We ran r2SCAN on the (11-23) surface of Zn3InGaO6 [R3m] and found that its γ_surf is 1.39 J m⁻².